compound & space group & system & theory & remark & result \\
\hline
magnesium diselenite & Pbcn, No. 60 & aluminum substitutional on magnesium, optimal growth conditions for forming the defect & r2SCAN with HSE06 band edges & - & E$_{form}$ at the VBM (q = +1) -1.17 eV; E$_{form}$ at the VBM (q = 0) 1.44 eV; E$_{form}$ at the VBM (q = -1) 4.82 eV \\
monoclinic gallium sesquisulfide & Cc, No. 9 & gallium on the sulfur site, 4a site (0.2, 0.09, 0.63), most favorable growth conditions for the defect & r2SCAN with HSE06 band edges & further charges may be stable & E$_{form}$ at the VBM (q = +3) -0.54 eV; E$_{form}$ at the VBM (q = +2) 0.23 eV; E$_{form}$ at the VBM (q = +1) 0.49 eV; E$_{form}$ at the VBM (q = 0) 2.14 eV; E$_{form}$ at the VBM (q = -1) 4.16 eV; E$_{form}$ at the VBM (q = -2) 7.38 eV \\
In3AlP4 & P-43m & Al vacancy, in the growth that favours it most & r2SCAN with HSE06 band edges & further charges may be stable & E$_{form}$ at the VBM (q = +3) 0.98 eV; E$_{form}$ at the VBM (q = +2) 1.61 eV; E$_{form}$ at the VBM (q = +1) 1.75 eV; E$_{form}$ at the VBM (q = 0) 3.07 eV; E$_{form}$ at the VBM (q = -1) 4.55 eV \\
strontium imide & Pnma, No. 62 & lanthanum substitutional on strontium, optimal growth conditions for forming the defect & r2SCAN with HSE06 band edges & - & E$_{form}$ at the VBM (q = +1) -1.53 eV; E$_{form}$ at the VBM (q = 0) 1.64 eV \\
Cu$_2$MgSiSe$_3$S & Cm, No. 8 & nitrogen substitutional on selenium, 4b lattice site, (x, y, z) = (0.12, 0.23, 0.74), growth limit where this defect forms most easily & r2SCAN with HSE06 band edges & further charges may be stable & E$_{form}$ at the VBM (q = 0) 2.76 eV; E$_{form}$ at the VBM (q = -1) 3.27 eV \\
orthorhombic silicon diarsenide & - & selenium substitutional on arsenic, 4h site at (0.05, 0.89, 0.5), under the most favorable growth conditions for the defect & r2SCAN+rVV10 with HSE06 band edges & further charges may be stable & E$_{form}$ at the VBM (q = +1) 0.16 eV; E$_{form}$ at the VBM (q = -1) 3.02 eV \\
BaAgScS3 & Pnma & Sc vacancy, in the growth that favours it most & r2SCAN with HSE06 band edges & - & E$_{form}$ at the VBM (q = 0) 1.81 eV; E$_{form}$ at the VBM (q = -3) 3.38 eV \\
β-pearl ash & - & lithium in an interstitial position, optimal growth conditions for forming the defect & r2SCAN with HSE06 band edges & further charges may be stable & E$_{form}$ at the VBM (q = +1) -2.27 eV; E$_{form}$ at the VBM (q = 0) 2.71 eV \\
ζ-niobia & - & missing oxygen atom, 8f (0.11, 0.45, 0.97), growth conditions giving the lowest defect formation energy & r2SCAN with HSE06 band edges & further charges may be stable & E$_{form}$ at the VBM (q = +2) -5.14 eV; E$_{form}$ at the VBM (q = +1) -1.70 eV \\
La2GeI2 & R-3m & As on Ge's site, in the growth that favours it most & r2SCAN+rVV10 with HSE06 band edges & Its formation energy is below zero at every Fermi level, so either the crystal takes up this defect in bulk, or a competing phase that would limit it isn't listed & E$_{form}$ at the VBM (q = +1) -0.88 eV; E$_{form}$ at the VBM (q = 0) -0.19 eV \\
BeHgTe2 & I-42d, #122 & Sm at the Hg position (Sm(Hg)), growth conditions giving the lowest defect formation energy & r2SCAN+rVV10 with HSE06 band edges & further charges may be stable & E$_{form}$ at the VBM (q = +1) 1.08 eV; E$_{form}$ at the VBM (q = -1) 3.53 eV \\
CdZn4Te4Se & Imm2 & Al on Zn's site, site 4d at 0 0.4 0.03, in the growth that favours it most & r2SCAN+rVV10 with HSE06 band edges & - & E$_{form}$ at the VBM (q = +1) -0.77 eV; E$_{form}$ at the VBM (q = 0) 1.25 eV; E$_{form}$ at the VBM (q = -1) 3.55 eV \\
alpha-hafnium tungstate & - & nitrogen substitutional on oxygen, 12b lattice site, (x, y, z) = (0.04, 0.81, 0.82), growth limit where this defect forms most easily & r2SCAN with HSE06 band edges & - & E$_{form}$ at the VBM (q = +3) -2.43 eV; E$_{form}$ at the VBM (q = +2) -0.45 eV; E$_{form}$ at the VBM (q = 0) 3.80 eV; E$_{form}$ at the VBM (q = -1) 5.93 eV \\
okayamalite (Ca$_2$SiB$_2$O$_7$) & - & phosphorus substitutional on silicon, optimal growth conditions for forming the defect & r2SCAN with HSE06 band edges & - & E$_{form}$ at the VBM (q = +1) -2.76 eV; E$_{form}$ at the VBM (q = 0) 3.44 eV; E$_{form}$ at the VBM (q = -1) 8.31 eV; E$_{form}$ at the VBM (q = -2) 15.11 eV; E$_{form}$ at the VBM (q = -3) 21.92 eV \\
Ca4AsPO & I4mm & F on O's site, in the growth that favours it most & r2SCAN with HSE06 band edges & - & E$_{form}$ at the VBM (q = +1) -1.22 eV; E$_{form}$ at the VBM (q = 0) 0.80 eV \\
Sr$_6$SnO$_8$ & Fm-3m, No. 225 & lithium substitutional on strontium, optimal growth conditions for forming the defect & r2SCAN with HSE06 band edges & further charges may be stable & E$_{form}$ at the VBM (q = +1) 1.00 eV; E$_{form}$ at the VBM (q = 0) 1.66 eV; E$_{form}$ at the VBM (q = -1) 2.89 eV \\
2H-WSe2 & P63/mmc & Zn on W's site, in the growth that favours it most & r2SCAN+rVV10 with HSE06 band edges & further charges may be stable & E$_{form}$ at the VBM (q = +2) 4.25 eV; E$_{form}$ at the VBM (q = +1) 3.88 eV; E$_{form}$ at the VBM (q = 0) 3.92 eV; E$_{form}$ at the VBM (q = -1) 4.29 eV; E$_{form}$ at the VBM (q = -2) 5.39 eV \\
Sr$_3$WN$_4$ & Pmn2$_1$, No. 31 & carbon substitutional on nitrogen, 4b lattice site, (x, y, z) = (0.2, 0.69, 0.55), growth limit where this defect forms most easily & r2SCAN with HSE06 band edges & further charges may be stable & E$_{form}$ at the VBM (q = +3) 0.19 eV; E$_{form}$ at the VBM (q = +2) 0.88 eV; E$_{form}$ at the VBM (q = +1) 1.39 eV; E$_{form}$ at the VBM (q = 0) 2.10 eV; E$_{form}$ at the VBM (q = -1) 3.69 eV \\
Ge(TeO3)2 & P21/c & Te vacancy, in the growth that favours it most & r2SCAN with HSE06 band edges & - & E$_{form}$ at the VBM (q = +1) 3.12 eV; E$_{form}$ at the VBM (q = 0) 5.21 eV; E$_{form}$ at the VBM (q = -1) 7.54 eV; E$_{form}$ at the VBM (q = -3) 13.91 eV; E$_{form}$ at the VBM (q = -4) 17.41 eV \\
Ba$_2$DySbO$_6$ & Fm-3m, No. 225 & nitrogen substitutional on oxygen, optimal growth conditions for forming the defect & r2SCAN with HSE06 band edges & - & E$_{form}$ at the VBM (q = +1) 1.58 eV; E$_{form}$ at the VBM (q = 0) 2.91 eV; E$_{form}$ at the VBM (q = -1) 5.14 eV \\
CuP10 & P-1 & Cu vacancy, site 2i at 0.23 0.12 0.47, in the growth that favours it most & r2SCAN+rVV10 with HSE06 band edges & further charges may be stable & E$_{form}$ at the VBM (q = +1) 0.46 eV; E$_{form}$ at the VBM (q = -1) 1.48 eV \\
CdC$_4$N$_2$H$_4$Cl$_2$ & C2/m, No. 12 & selenium substitutional on chlorine, in equilibrium with the competing phases the host would decompose into & r2SCAN+rVV10 with HSE06 band edges & - & E$_{form}$ at the VBM (q = +2) 0.61 eV; E$_{form}$ at the VBM (q = +1) 0.39 eV; E$_{form}$ at the VBM (q = 0) 1.86 eV; E$_{form}$ at the VBM (q = -1) 4.30 eV \\